Calculations on Fe$_6$Co in R$\bar{3}$m with r²SCAN yield a unit-cell volume (hexagonal axes, 21 atoms) of 242.3 Å³.